Calculated properties

Q: What does PBE+U give for NaCaNiF6 (space group P-31c)?
A: The volume of the unit cell is 246.2 Å³, the number of atoms in the cell is 18 and the volume per atom is 13.68 Å³.

Q: What does PET-MAD-S 1.6 (machine-learned potential) give for thortveitite-type dicalcium diarsenate?
A: The volume of the unit cell is 316.5 Å³ and the number of atoms in the cell is 22.

Task: estimate the GFN1-xTB (tight binding) result for boron nitride (space group P-6m2).
Answer: volume of the unit cell 37.04 Å³ and number of atoms in the cell 4

Task: estimate the DFT-r2SCAN result for Sc5N4 (space group C2/m).
Answer: volume of the unit cell (Z = 2) 230.8 Å³

Q: What does DFT-r2SCAN give for FrRuF6 (space group R-3m)?
A: The volume of the unit cell (hexagonal axes) is 465.4 Å³ and the number of formula units Z is 3.

Q: What does DFT-PBEsol give for YZrGe (space group P4/nmm)?
A: The volume of the unit cell is 134.2 Å³ and the number of atoms in the cell is 6.

Q: What does DFT-r2SCAN give for K8Cu3O8 (space group C2/m)?
A: The volume of the unit cell (38 atoms) is 605.7 Å³ and the volume per atom is 15.94 Å³.

Q: What does DFT-PBEsol give for TaAl2 (space group Fddd)?
A: The volume of the unit cell is 393.5 Å³, the number of formula units Z is 8 and the volume per atom is 16.40 Å³.

Q: What does MACE-MPA-0 (machine-learned potential) give for UNi2As2 (space group P4/nmm)?
A: The volume of the unit cell (Z = 2) is 161.9 Å³.

Task: estimate the DFT-r2SCAN result for Cr2Mn3Ga (space group P4/mmm).
Answer: volume of the unit cell 86.16 Å³ and number of atoms in the cell 6

Q: What does PET-OMAD-S (machine-learned potential) give for In5Al2As3Sb4 (space group R3m)?
A: The volume of the unit cell (hexagonal axes, Z = 3) is 1268 Å³.

Task: estimate the SG4 result for Ru4RhAl5 (space group P4/m).
Answer: volume of the unit cell (10 atoms) 131.5 Å³

Task: estimate the DFT-r2SCAN result for dicobalt germanide (space group I4/mmm).
Answer: volume of the unit cell 70.86 Å³, number of atoms in the cell 6 and volume per atom 11.81 Å³

Task: estimate the DFT-r2SCAN result for Ta3VW4 (space group P4/mmm).
Answer: volume of the unit cell (Z = 1) 129.8 Å³

Q: What does GFN1-xTB (tight binding) give for W2S3Se (space group P3m1)?
A: The volume of the unit cell is 104.6 Å³ and the number of atoms in the cell is 6.

Q: What does MACE-MPA-0 (machine-learned potential) give for Mo4WRu (space group P4/mmm)?
A: The volume of the unit cell is 92.92 Å³ and the number of formula units Z is 1.

Task: estimate the DFT-PBEsol result for tin(II) selenide (space group P63/mmc).
Answer: volume of the unit cell 106.6 Å³ and number of formula units Z 2

Task: estimate the PBE+D3(BJ) result for PbCdSe2 (space group P-6m2).
Answer: volume of the unit cell (8 atoms) 267.3 Å³ and volume per atom 33.42 Å³

Task: estimate the r2SCAN+SOC result for BaPt2CuAu2 (space group Cccm).
Answer: volume of the unit cell 476.2 Å³ and number of formula units Z 4

Q: What does DFT-PBE give for LaLuF6 (space group P2/m)?
A: The volume of the unit cell (Z = 1) is 128.8 Å³.

Task: estimate the DFT-PBE result for AgCd2GaS4 (space group Pmn21).
Answer: volume of the unit cell 385.4 Å³, number of formula units Z 2 and volume per atom 24.09 Å³

Task: estimate the DFT-r2SCAN result for MgCd2TeO6 (space group P21/c).
Answer: volume of the unit cell (20 atoms) 229.8 Å³

Task: estimate the DFT-r2SCAN result for CrRuP (space group Pnma).
Answer: volume of the unit cell 160.2 Å³ and number of atoms in the cell 12

Task: estimate the r2SCAN+rVV10 result for C12H6N2O2S2 (space group P21/c).
Answer: volume of the unit cell (Z = 2) 532.8 Å³

Q: What does DFT-PBEsol give for silver metaantimonate (space group Fd-3m)?
A: The volume of the unit cell (80 atoms) is 1089 Å³.

Task: estimate the DFT-r2SCAN result for ZnIn2SiN4 (space group I-42m).
Answer: volume of the unit cell (16 atoms) 203.9 Å³ and volume per atom 12.74 Å³

Task: estimate the DFT-PBEsol result for UCoGeH2 (space group P63/mmc).
Answer: volume of the unit cell (10 atoms) 108.3 Å³ and volume per atom 10.83 Å³

Q: What does DFT-PBEsol give for ReO3-type CaHfF6?
A: The volume of the unit cell is 608.1 Å³ and the number of atoms in the cell is 32.

Task: estimate the PBE+D3(BJ) result for 3R-MoSSe.
Answer: volume of the unit cell (hexagonal axes, 9 atoms) 165.4 Å³

Q: What does DFT-r2SCAN give for OsSi4As4 (space group P1)?
A: The volume of the unit cell (Z = 1) is 169.8 Å³ and the volume per atom is 18.87 Å³.

Task: estimate the HISS result for Cs2NiBr5 (space group P4/mmm).
Answer: volume of the unit cell 300.0 Å³ and number of atoms in the cell 8

Q: What does PET-OMAD-S (machine-learned potential) give for In3Au (space group Fm-3m)?
A: The volume of the unit cell (16 atoms) is 364.9 Å³ and the volume per atom is 22.81 Å³.